Simulation summary

| crystal | symmetry | functional | result |
|---|---|---|---|
| Fr₂MgZnI₆ | P3̄m1, trigonal | OFR2 | unit cell volume 393.1 Å³; number of formula units Z 1 |
| Cd3ZnS4 | P-43m | PBE+D3(BJ) | unit cell volume 187.7 Å³; number of formula units Z 1; volume per atom 23.46 Å³ |
| Mo₅WRu₄ | P4/mmm, tetragonal | r²SCAN+SOC | unit cell volume 150.3 Å³; number of formula units Z 1; volume per atom 15.03 Å³ |
| BiSb₃Se₆ | R3m, rhombohedral | PET-OMat-S+D3(BJ) (machine-learned potential) | unit cell volume (hexagonal axes, 30 atoms) 807.2 Å³ |
| Hg₂InNbF₆ | R3, rhombohedral | r²SCAN+rVV10 | unit cell volume (hexagonal axes, Z = 3) 528.3 Å³ |
| Fe₉O₁₀ | P1̄, triclinic | r²SCAN+U | unit cell volume 198.4 Å³; number of formula units Z 1; volume per atom 10.44 Å³ |
| Zr₃NbC₄ | R3̄m, rhombohedral | DFT-r2SCAN | unit cell volume (hexagonal axes) 301.7 Å³; number of atoms in the cell 24 |
| CuMnO₂F₂ | Cmmm, orthorhombic | r²SCAN+rVV10 | unit cell volume (Z = 4) 266.9 Å³; volume per atom 11.12 Å³ |
| ordered Ca₂Al₁.₅Ga₀.₅O₅ | C2/m, monoclinic | DFT-HSE06 | unit cell volume 420.3 Å³; number of atoms in the cell 36; volume per atom 11.67 Å³ |
| Nb₂O₅ (diniobium pentoxide) | I4/mmm, tetragonal | DFT-PBE | unit cell volume 269.5 Å³; number of formula units Z 2 |
| Cs2LaInI6 | P4/mmm | DFT-PBEsol | unit cell volume (Z = 1) 514.4 Å³ |
| SrLu2F8 | C2/m | PET-MAD-S 1.6 (machine-learned potential) | unit cell volume 278.4 Å³; number of atoms in the cell 22 |
| Fe₃Pt₄Ni | I4/mmm, tetragonal | DFT-r2SCAN | unit cell volume 219.6 Å³; number of formula units Z 2; volume per atom 13.73 Å³ |
| Ta₃AlB₈ | P6/mmm, hexagonal | DFT-PBEsol | unit cell volume 107.5 Å³; number of atoms in the cell 12 |
| CoRh2Se2S2 | Imma | SevenNet-0 (machine-learned potential) | unit cell volume (28 atoms) 495.0 Å³; volume per atom 17.68 Å³ |
| Ba₃Y₂O₆ | I4/mmm, tetragonal | MACE-MPA-0 (machine-learned potential) | unit cell volume 426.6 Å³; number of atoms in the cell 22 |
| Bi2Sb4Se2Te7 | C2/m | PBE+D3(BJ) | unit cell volume 925.0 Å³; number of atoms in the cell 30; volume per atom 30.83 Å³ |
| RbAgHgTe2 | Pnma | HSE06+D3 | unit cell volume (20 atoms) 599.6 Å³ |
| Li₂TiO₃ (lithium metatitanate) | C2/c, monoclinic | rigid-ion Morse (force field) | unit cell volume (24 atoms) 213.8 Å³; volume per atom 8.908 Å³ |
| Pb₉TiO₁₁ | P4, tetragonal | r²SCAN+rVV10 | unit cell volume 380.5 Å³; number of formula units Z 1; volume per atom 18.12 Å³ |
| Hf₃Rh₅ | Pbam, orthorhombic | DFT-r2SCAN | unit cell volume (Z = 2) 257.8 Å³ |
| Sc₂WO₆ | P4₂/mnm, tetragonal | DFT-r2SCAN | unit cell volume 211.0 Å³; number of atoms in the cell 18 |
| AlB2-type magnesium diboride | P6/mmm, hexagonal | DFT-r2SCAN | unit cell volume 28.54 Å³; number of atoms in the cell 3 |
| NiIn₃O₆ | P1̄, triclinic | r²SCAN+U | unit cell volume (80 atoms) 955.2 Å³ |